Calculated properties

* BaYPt₂P₂ (P3̄m1): r2SCAN resistivity times mean free path along worst axis 858 ×10⁻¹⁶ Ω m²
* Ca₂MgAuN (P4/mmm): r2SCAN resistivity times mean free path along worst axis 23.4 ×10⁻¹⁶ Ω m²
* Ba2GaBiAs (P21/m): r²SCAN+rVV10 resistivity times mean free path along worst axis 337 ×10⁻¹⁶ Ω m²
* Ba₂Pd₆AgB (R3̄m): r2SCAN resistivity times mean free path along worst axis 37.5 ×10⁻¹⁶ Ω m²
* Hf4GaSb (P4/mcc): r2SCAN resistivity times mean free path along worst axis 35.2 ×10⁻¹⁶ Ω m²
* ordered ZnGa₀.₂₅Al₁.₇₅ (P3̄m1): r2SCAN resistivity times mean free path along worst axis 7.36 ×10⁻¹⁶ Ω m²
* NiRuSi₂ (P2₁): r2SCAN resistivity times mean free path along worst axis 223 ×10⁻¹⁶ Ω m²
* La₄RuBi₂ (I4/mmm): r²SCAN+rVV10 resistivity times mean free path along worst axis 37.2 ×10⁻¹⁶ Ω m²
* CaNiTa2N4 (Cmcm): r2SCAN resistivity times mean free path along worst axis 116 ×10⁻¹⁶ Ω m²
* SrNiAuGa₂ (P4/nmm): r2SCAN resistivity times mean free path along worst axis 33.0 ×10⁻¹⁶ Ω m²
* Ni6AlSb (P4/mmm): r2SCAN resistivity times mean free path along worst axis 49.4 ×10⁻¹⁶ Ω m²
* Sc5ZrNi6 (Cmmm): r2SCAN resistivity times mean free path along worst axis 9.42 ×10⁻¹⁶ Ω m²
* Ti₂Pt₃Si₄ (Cmce): r2SCAN resistivity times mean free path along worst axis 44.7 ×10⁻¹⁶ Ω m²
* Mg₃Rh₃Zn (Cmmm): r2SCAN resistivity times mean free path along worst axis 14.4 ×10⁻¹⁶ Ω m²
* La₂PtTe (R3̄m): r²SCAN+rVV10 resistivity times mean free path along worst axis 66.9 ×10⁻¹⁶ Ω m²
* Zr2Ti (Cmcm): r2SCAN resistivity times mean free path along worst axis 30.1 ×10⁻¹⁶ Ω m²
* TiNi14Si (P4/mmm): r2SCAN resistivity times mean free path along worst axis 14.6 ×10⁻¹⁶ Ω m², spin polarisation of current 39 %
* Fe₃CoNi₆ (P2₁/m): r2SCAN resistivity times mean free path along worst axis 13.0 ×10⁻¹⁶ Ω m², spin polarisation of current 91 %
* Mg₃Au₄In (P4/mmm): r2SCAN resistivity times mean free path along worst axis 11.0 ×10⁻¹⁶ Ω m²
* V₃Zn₃Al (P6₃/m): r2SCAN resistivity times mean free path along worst axis 39.7 ×10⁻¹⁶ Ω m²
* Cu₂PdGeS₄ (I4̄2m): r2SCAN resistivity times mean free path along worst axis 38.1 ×10⁻¹⁶ Ω m²
* Nb₂RhAu (P4/mmm): r2SCAN resistivity times mean free path along worst axis 9.19 ×10⁻¹⁶ Ω m²
* Fe₃Ni₂Ir₄ (C2/m): r2SCAN resistivity times mean free path along worst axis 28.2 ×10⁻¹⁶ Ω m²
* Y₉Pt₁₃ (C2/m): r2SCAN resistivity times mean free path along worst axis 32.0 ×10⁻¹⁶ Ω m²
* PdPt₇Si₂ (I4/mmm): r2SCAN resistivity times mean free path along worst axis 20.4 ×10⁻¹⁶ Ω m²
* Mn₃VS₆ (R3): r2SCAN resistivity times mean free path along worst axis 94.1 ×10⁻¹⁶ Ω m², spin polarisation of current 100 %
* La₂AsS (P4/mmm): r²SCAN+rVV10 resistivity times mean free path along worst axis 20.9 ×10⁻¹⁶ Ω m²
* Ti₆RhBi₂ (P6̄2m): r2SCAN resistivity times mean free path along worst axis 72.9 ×10⁻¹⁶ Ω m²
* Sr₂AuGe (P2₁/m): r2SCAN resistivity times mean free path along worst axis 79.5 ×10⁻¹⁶ Ω m²
* Ca₂Cu₃AlSi₄ (P4̄m2): r2SCAN resistivity times mean free path along worst axis 85.3 ×10⁻¹⁶ Ω m²
* Y2ZrRh3 (P-3m1): r2SCAN resistivity times mean free path along worst axis 14.4 ×10⁻¹⁶ Ω m²
* TbRhZn (Pnma): r2SCAN resistivity times mean free path along worst axis 28.4 ×10⁻¹⁶ Ω m²